Simulation summary

Crystal & Space group & Functional & Remark & Result \\
\hline
orthorhombic Fe₃Li₂O₅ & Pnna & r2SCAN+U & - & total spin moment per formula unit 0.00 μB \\
Fe2CoNi & I4/mmm & vdW-DF2 & - & net magnetic moment 7.25 μB per formula unit \\
triclinic Co₃Ni₂PdPt₆ & P-1 & DFT-r2SCAN & another spin order may be lower & net moment 9.89 μB/formula unit \\
triclinic Bi₁₇O₃₆WY₆ & P1 & DFT-r2SCAN & the magnetic order is undecided & net moment per formula unit 1.00 μB \\
hexagonal AlFeGd₃S₇ & P6₃ & DFT-r2SCAN & - & net magnetic moment 7.00 μB per formula unit \\
monoclinic MoO₇P₂ & P2₁ & DFT-r2SCAN & - & net magnetic moment 2.0 μB per formula unit \\
TbInZrS5 & P21/c & r2SCAN+rVV10 & 4f moments left out & magnetic moment 0.00 μB per formula unit \\
Cs2HfTiBr6 & P-3m1 & WC & another spin order may be lower & total magnetic moment 1.90 μB/formula unit \\
Ba3SrCu2Se4 & P6322 & DFT-r2SCAN & - & net moment m per formula unit 0.00 μ_B \\
PbCrF6 & R-3m & DFT-PBEsol & another spin order may be lower & total magnetic moment 2.0 μB per formula unit \\
monoclinic Ag₂Bi₄O₁₀W & Pc & optB86b-vdW & - & net moment m per formula unit 0.00 μ_B \\
rhombohedral DyO₆Pb₂Sb & R3 & DFT-r2SCAN & 4f moments left out & net moment per formula unit 0.00 μB \\
CaHf2OsIr2 & P-3m1 & DFT-r2SCAN & - & net magnetic moment 0.00 μB per formula unit \\
orthorhombic Ca₂FP & Pnma & DFT-HSE06 & - & total magnetic moment 0.00 μB/formula unit \\
triclinic Bi₄O₇ & P-1 & DFT-r2SCAN & - & total spin moment per formula unit 0.00 μB \\
triclinic Cs₄Ge₁₀La₇Se₁₄Th₅ & P1 & DFT-r2SCAN & - & net moment per formula unit 0.00 μB \\